Calculated properties

With the RPA on formation and cohesion (on r2SCAN's orbitals), we obtain for TaCo2Al5 [I4/mmm] an E_coh (RPA) of 4.50 eV atom⁻¹.
Calculations on Be2MgTe3 [Cc, #9] with the RPA on formation and cohesion (on r2SCAN's orbitals) yield an E_coh (RPA) of 3.10 eV atom⁻¹ and a random-phase-approximation (RPA) formation energy of -0.70 eV atom⁻¹.
With the RPA on formation and cohesion (on r2SCAN's orbitals), we obtain for B2Ca2O7Si [P-421m, #113] an E_coh (RPA) of 6.12 eV atom⁻¹ and a random-phase-approximation (RPA) formation energy of -3.12 eV atom⁻¹.
Calculations on BaS4SiSr [P21/m, #11] with the RPA on formation and cohesion (on r2SCAN's orbitals) yield an E_coh (RPA) of 4.57 eV atom⁻¹ and a random-phase-approximation (RPA) formation energy of -1.89 eV atom⁻¹.
Calculations on BaN2Si [Cmce, #64] with the RPA on formation and cohesion (on r2SCAN's orbitals) yield an E_coh (RPA) of 5.24 eV atom⁻¹ and a random-phase-approximation (RPA) formation energy of -1.294 eV atom⁻¹.
Calculations on C4ScTa4Zr [R-3m, #166] with the RPA on formation and cohesion (on r2SCAN's orbitals) yield an E_coh (RPA) of 7.84 eV atom⁻¹.